r2SCAN+rVV10 gives LaBiNb2O8 (space group C2) a total magnetic moment of 0.00 μB per formula unit.
r2SCAN gives Pt6Mn5Ru (space group C2/m) (remark: not the ground state; doubtful) a total magnetic moment of 20.76 μB per formula unit.
r2SCAN gives CaMgMnN2 (space group P21/m) a total magnetic moment of 0.00 μB per formula unit.
HSE06+D3 gives PbTe3 (space group P-421m) a total magnetic moment of 0.00 μB per formula unit.
HSE06+D3 predicts that Bi3InSe6 (space group R3m) has a total magnetic moment of 0.00 μB per formula unit.
r2SCAN+U gives BaLaNiNbO6 (space group P21/m) a total magnetic moment of 0.00 μB per formula unit.
r2SCAN predicts that BaSr2MoSe6 (space group I41/acd) has a total magnetic moment of 0.00 μB per formula unit.
PBEsol gives CsIn2SbAs (space group Pmmn) a total magnetic moment of 0.00 μB per formula unit.
PBEsol predicts that beta-trisilicon tetranitride (space group P63/m) has a total magnetic moment of 0.00 μB per formula unit.
r2SCAN predicts that YPdTl (space group P-62m) has a total magnetic moment of 0.00 μB per formula unit.
rev-vdW-DF2 predicts that IrPtRu2Ni4Si4 (space group I4mm) (remark: another spin order may be lower) has a total magnetic moment of 0.55 μB per formula unit.
r2SCANh gives carborundum (space group Pa-3) a total magnetic moment of 0.00 μB per formula unit.
SCAN0 gives NaCeS2 (space group R-3m) a total magnetic moment of 1.0 μB per formula unit.
HSE06+D3 gives BiInF8 (space group P-1) a total magnetic moment of 0.00 μB per formula unit.
r2SCAN+rVV10 gives triiron tetrasulfide (space group C2/m) a total magnetic moment of 0.1 μB per formula unit.
PBEsol0 gives GeCr2SiTe6 (space group R3) (remark: another spin order may be lower) a total magnetic moment of 6.0 μB per formula unit.
PBEsol gives AgMnO2 (space group P-1) a total magnetic moment of 0.00 μB per formula unit.
PBE+U predicts that Ir3CrO6 (space group Cmmm) has a total magnetic moment of 0.00 μB per formula unit.
HSE06+D3 predicts that InTe (space group I4/mcm) has a total magnetic moment of 0.00 μB per formula unit.
AM05 predicts that MnFe4Ni11 (space group Cm) (remark: another spin order may be lower) has a total magnetic moment of 20.89 μB per formula unit.
BEEF-vdW predicts that Cs2IrClBr5 (space group I4mm) (remark: another spin order may be lower) has a total magnetic moment of 1.00 μB per formula unit.
r2SCAN predicts that Ca2RhO5 (space group Pna21) (remark: the magnetic order is undecided) has a total magnetic moment of 3.00 μB per formula unit.
LDA (VWN) predicts that NiPtAu2 (space group P-6m2) has a total magnetic moment of 0.35 μB per formula unit.
r2SCAN+U gives spinel FeV2O4 a total magnetic moment of 0.00 μB per formula unit.